DFT results

crystal & space group & system & theory & remark & result \\
\hline
TiVO4 & I-4m2 & - & r2SCAN & - & volume 11.1 Å³ per atom \\
Ba2AlNbO6 & R-3m & - & r2SCAN & - & hole mass (in the ab plane) 2.5 m_e; hole mass (along c) 7.3 m_e \\
SiSe$_2$ & I4/mcm & silicon antisite on the selenium site & DD-RSH-CAM & further charges may be stable & transition level above valence band (0/-1) 2.21 eV; transition level below conduction band (0/-1) 1.07 eV \\
MgCd$_2$SSe$_2$ & Cmc2$_1$ & - & HSE06 & - & volume 26.8 Å³ per atom \\
NpIBr3 & Pmma & - & HSE06 & - & calculated band gap 1.70 eV \\
R-3c Al2O3(0001) on P-3m1 Ge2As2Te5(0001) & - & - & r2SCAN+rVV10 with HSE06 band edges & - & valence offset (film less substrate) -1.91 eV; conduction offset (film less substrate) 5.83 eV \\
La$_2$YCu$_9$ & R$\bar{3}$m & - & r2SCAN & - & unscreened plasma energy of free electrons 3.13 eV; least unscreened plasma energy over polarisations 2.44 eV; lowest plasmon 12.09 eV; plasmonic quality −ε1/ε2 at 633 nm 0.62; sunlight absorbed by an opaque piece 33 %; daylight through a 10 nm film 27 % \\
TiAl$_7$ & Fm$\bar{3}$m & - & LDA & - & volume 15.5 Å³ per atom \\
IrPdZn$_4$ & C2/m & - & r2SCAN & metallic, and in good metals electrons carry most of the heat & bulk over shear modulus 3.22; longitudinal sound speed 4.42 km/s; transverse sound speed 2.07 km/s; mean sound speed 2.33 km/s; Debye temperature 289 K; minimum lattice thermal conductivity 0.83 W/(m K) \\
amorphous In$_{18.9}$Zn$_{13.5}$Sn$_{8.6}$O$_{59}$ & - & - & r2SCAN with HSE06's shift & a learned potential made the glass & refractive index at 633 nm 2.120 \\
CaGe on Ge(001) & - & - & r2SCAN with HSE06 band edges & - & electron barrier 0.469 eV; hole barrier 0.183 eV \\
TlHo3(AsO4)4 & P-4m2 & (100) surface & r2SCAN+rVV10 & 4f levels left out & surface semilocal ionisation energy 8.28 eV; surface semilocal electron affinity 5.56 eV \\
LaNi$_2$Si$_2$ & I4/mmm & - & r2SCAN & - & bulk modulus 124 GPa \\
Na$_{15}$Pb$_4$ & I$\bar{4}$3d & - & r2SCAN & - & shear modulus 8.1 GPa; Young's modulus 20.6 GPa; Poisson ratio 0.27; density 3.39 g/cm³; hydrostatic bulk modulus 14.6 GPa; universal anisotropy index 0.67 \\
AgZnVS$_3$O & P1 & - & r2SCAN & doubtful: this method may have relaxed the cell to another structure than the given one & mean electronic relative permittivity 7.220 \\
defect chalcopyrite ZnGa2S4 & I-4 & F on S's site, in the growth that favours it most & r2SCAN with HSE06 band edges & - & formation energy with Fermi level at valence band top (charge +1) -0.68 eV; formation energy with Fermi level at valence band top (charge 0) 1.84 eV; formation energy with Fermi level at valence band top (charge -1) 4.03 eV; formation energy with Fermi level at valence band top (charge -2) 8.00 eV; formation energy with Fermi level at valence band top (charge -3) 11.38 eV \\
Cs3KTe4 & Immm & - & r2SCAN+rVV10 & - & energy above hull 97 meV/atom; cohesive energy 2.64 eV/atom; density 3.86 g/cm³; formation energy with spin-orbit coupling -0.980 eV/atom \\
BaCu$_2$O$_4$ & I4$_1$/a & - & r2SCAN+SOC & The undoped crystal's own electrons and holes change the coefficient by 10 μV/K or more up to 10¹⁸ per cm³ at 600 K and up to 10²⁰ at 900 K, and the second set's often at heavier doping and lower temperature too. Those values hang on the gap, and on giving electrons and holes the same relaxation time. r2SCAN usually makes a gap too narrow. HSE06 gives these bands a gap of 2.22 eV; The holes are so heavy that they may hop rather than move in bands, which the calculation assumes & undoped conductivity over relaxation time (a, 600 K) 0.0014 ×10¹⁸ per Ω m s; undoped conductivity over relaxation time (a, 900 K) 0.046 ×10¹⁸ per Ω m s; undoped conductivity over relaxation time (c, 600 K) 0.0016 ×10¹⁸ per Ω m s; undoped conductivity over relaxation time (c, 900 K) 0.055 ×10¹⁸ per Ω m s \\
Mn$_3$CrO$_6$ & R$\bar{3}$ & - & r2SCAN+U and HSE06 & - & electronic permittivity 6.08; ionic permittivity 14.2; refractive index 2.47; birefringence 0.054; reflectance below the gap 0.179; electronic polarisability 15.4 Å³ per formula unit \\
Hf2RuGe2 & P4/mbm & - & PBEsol & - & elastic constant C33 250.8 GPa; elastic constant C44 108.1 GPa; Poisson's ratio (Hill average) 0.297; longitudinal speed of sound in a polycrystal 4.903 km/s; transverse speed of sound in a polycrystal 2.632 km/s; elastic Debye temperature 342.1 K \\
Ta$_2$CoSi$_2$ & Immm & - & HSE06 & - & bulk modulus 245 GPa \\
junction between K$_{0.5}$Ag$_{0.5}$TaO$_3$ and K$_{0.5}$Na$_{0.5}$NbO$_3$, strained to SrTiO$_3$ (001) & - & - & a dielectric-dependent hybrid+SOC & this method failed a lab check: barrier for electrons & electron barrier from the first layer into the second -0.657 eV \\
LaRuZn & P-6m2 & - & OFR2 & - & volume 21.2 Å³ per atom \\
BaCu$_3$Te$_3$ & P6$_3$/m & - & r2SCAN+rVV10 & - & plasma frequency 1.94 eV; rms Fermi velocity 2.77 ×10⁵ m/s; resistivity times mean free path 39.0 ×10⁻¹⁶ Ω m²; lowest plasma frequency 1.55 eV; highest plasma frequency 2.55 eV; resistivity times mean free path along best axis 23.0 ×10⁻¹⁶ Ω m² \\
Li$_5$ScO$_4$ & P2/m & - & HSE06 & - & calculated band gap 5.71 eV \\
WGa$_{12}$ & Im$\bar{3}$ & - & SevenNet-l3i5 (machine-learned potential) & - & volume 17.9 Å³ per atom \\
(11$\bar{2}$0)-oriented Chevrel-phase BaMo$_6$S$_8$ surface & - & S termination above MoS & r2SCAN & - & surface energy 0.52 J/m² \\
RbNaLi$_6$Si$_2$O$_8$ & C2/m & - & r2SCAN & - & gap slope with pressure 87.3 meV/GPa; calculated gap slope with log volume -6.21 eV; calculated least direct gap slope with log volume -6.28 eV; hydrostatic bulk modulus 71.1 GPa \\
La$_2$MgTiO$_6$ & C2/m & - & HSE06 & - & calculated least direct gap 5.00 eV; calculated band gap with spin-orbit coupling 4.97 eV \\
Mg$_2$InAl & R$\bar{3}$m & - & r2SCAN & - & colour CIELAB (L*) 93; colour CIELAB (a*) -2; colour CIELAB (b*) -1; colour CIELAB (C*) 3 \\
C14H12N2O4 & P-1 & - & r2SCAN+rVV10 & - & field gradient Vzz (N) -10.0 ×10²¹ V/m²; field gradient's asymmetry (N) 0.29; quadrupole coupling size (N) 4.96 MHz; highest NQR line (N) 4.08 MHz \\
(100)-oriented Co$_2$Ni$_3$Cu$_2$ surface & I4mm & 4.9 Å thick film & EAM (force field) & - & surface energy 1.88 J/m² \\